Calculated properties

RbCrSnS4 (Pm) / r2SCAN+rVV10 / magnetic moment: 0.00 μB per formula unit